Computed values

crystal, method, valence-band offset (first layer minus the second layer) [eV], calculated E_g(first layer) [eV], calculated E_g(second layer) [eV]
"LaIn0.25Ga0.75O3/Ag0.5K0.5NbO3 heterojunction, (001) orientation, at the in-plane lattice constant of LaIn0.25Ga0.75O3", a dielectric-dependent hybrid + SOC, -0.439, 5.526, 2.718